r2SCAN predicts that monoclinic Ga3CoLa3 (space group C2/m, monoclinic) has an atomic volume of 24.4 A^3/atom. r2SCAN predicts that hexagonal Nb3Mo2N5 (space group P-6m2, hexagonal) has a density of states within about 0.2 eV of the Fermi energy of 0.402 states/eV per atom. r2SCAN+U predicts that monoclinic PuTl2CsCl6 (space group P21/c, monoclinic) has an atomic volume of 35.6 A^3/atom. r2SCAN gives Cr3Pd (space group Pm-3n) a bulk modulus B of 258 GPa. r2SCAN gives orthorhombic Zn5PtSc6 (space group Cmmm, orthorhombic) a bulk modulus B of 91 GPa. r2SCAN predicts that tetragonal Pt3Sc2Ca (space group P4/mmm, tetragonal) has an atomic volume of 18.8 A^3/atom. r2SCAN predicts that CaTi2F10 (space group C2) has a theoretical electronic band gap Eg in the nonpolar reference state of 4.86 eV. r2SCAN gives monoclinic Pt3SeS2 (space group C2/c, monoclinic) a ΔEf of -0.47 eV/atom. r2SCAN with spin–orbit coupling predicts that trigonal Ag2BaSe2 (space group P-3m1, trigonal) (remark: The undoped crystal's own electrons and holes change the coefficient by 10 μV/K or more up to 10¹⁸ per cm³ at 900 K, and the second set's often at heavier doping and lower temperature too. Those values hang on the gap, and on giving electrons and holes the same relaxation time. r2SCAN usually makes a gap too narrow. HSE06 gives these bands a gap of 1.50 eV) has a ratio of a-axis electrical conductivity to relaxation time at 600 K without doping of 0.00013 ×10¹⁸ per Ω m s, a ratio of a-axis electrical conductivity to relaxation time at 900 K without doping of 0.0077 ×10¹⁸ per Ω m s, an intrinsic c-axis conductivity per unit relaxation time (σc/τ) at T = 600 K of 0.00011 ×10¹⁸ per Ω m s and an intrinsic c-axis conductivity per unit relaxation time (σc/τ) at T = 900 K of 0.0067 ×10¹⁸ per Ω m s. HSE06 predicts that Ba2PtNiSb2 (space group P-6m2) has a ΔEf of -0.89 eV/atom. r2SCAN gives rutile PtO2 a real dielectric function ε1(633 nm) of 10 and an optical dielectric constant (imaginary part, 633 nm) of 1.1. r2SCAN predicts that Hf2MoIr (space group Fm-3m) has a shear modulus of elasticity of 88.3 GPa, a modulus of elasticity of 231 GPa, a negative ratio of transverse to axial strain of 0.31, a density of 15.3 g/cm3, a K of 201 GPa and a universal anisotropy of 0.16. r2SCAN+rVV10 with HSE06 band edges predicts that an oxygen-on-selenium substitution in clausthalite (PbSe) (at the allowed chemical potentials that minimize its formation energy) has a defect formation enthalpy with the Fermi energy at midgap of 0.75 eV. r2SCAN+rVV10 with HSE06 band edges gives Cl on O's site in anti-CdCl2-type Cs2O (space group R-3m) (in the growth that favours it most) (remark: further charges may be stable) a formation energy (charge +1, Fermi level at VBM) of -0.96 eV and a formation energy (charge 0, Fermi level at VBM) of 1.26 eV. r2SCAN+rVV10 predicts that monoclinic SnY6Te3S2 (space group C2/m, monoclinic) has a plasma energy of 3.38 eV, a r.m.s. Fermi speed of 5.23 ×10⁵ m/s, a resistivity–mean free path product (ρλ) of 23.2 ×10⁻¹⁶ Ω m², a lowest free-carrier plasma energy of 2.43 eV, a maximum plasma frequency of 3.81 eV and a resistivity–mean free path product along the best axis of 18.6 ×10⁻¹⁶ Ω m². r2SCAN gives monoclinic In3Zr4Sc2 (space group C2/m, monoclinic) a shear modulus of elasticity of 31.7 GPa, a modulus of elasticity of 84.6 GPa, a negative ratio of transverse to axial strain of 0.33, a density of 6.49 g/cm3, a K of 83.9 GPa and a universal anisotropy of 8.5. r2SCAN+rVV10 predicts that RbScSnTe3 (space group P21/m) has an electric field gradient Vzz at Rb of -2.82 ×10²¹ V/m², a Rb quadrupolar asymmetry parameter ηQ of 0.28, an absolute value of the nuclear quadrupole coupling constant of rubidium of 9.11 MHz, a frequency of the uppermost Rb NQR line of 4.62 MHz, an electric field gradient Vzz at Sc of -0.67 ×10²¹ V/m² and a Sc quadrupolar asymmetry parameter ηQ of 0.62. r2SCAN predicts that tetragonal Pt9Mn2Cr (space group P4/mmm, tetragonal) has a Cr-projected spin moment magnitude from a calculation with spin-orbit coupling of 2.99 μB and a Mn-projected spin moment magnitude from a calculation with spin-orbit coupling of 4.08 μB. r2SCAN+rVV10 predicts that P4/nmm BaHBr(101) covered by P-4m2 AlGaAs2(100) [zincblende (110)] has an ideal work of separation (W_sep) of 0.73 J/m2, a shortest interatomic distance across the interface of 1.72 angstrom and an interface dipole potential of 1.49 eV. r2SCAN+rVV10 with HSE06 band edges predicts that a film of P-3m1 Pr2O2Se(0001) on Fd-3m Ge(111) (remark: 4f levels left out) has a valence band offset of Pr2O2Se with respect to Ge of -0.250 eV and a conduction band offset of Pr2O2Se with respect to Ge of 2.08 eV. r2SCAN+rVV10 gives MoSn2S6 (space group P-31m) a density of 4.435 g/cm3, a mean nearest-neighbour (NN) spacing of 2.460 angstrom, a unit-cell parameter a of 6.339 angstrom, a lattice parameter c of 5.656 angstrom and a mean bond length between the Mo site and its 6 nearest neighbours of 2.422 angstrom. PBEsol gives monoclinic VTaMgO6 (space group Cm, monoclinic) (remark: doubtful) an effective mass of electrons of 2.38 mₑ. LDA predicts that LaSb2O4I (space group P4/mmm) has an atomic volume of 17.4 A^3/atom. r2SCAN gives monoclinic IrAg2F6 (space group C2/m, monoclinic) a conduction-band effective mass 9° off the bc-plane normal of 2.7 mₑ, an electron effective mass at 9° from the c axis of 13 mₑ and an electron effective mass along [010] of 22 mₑ.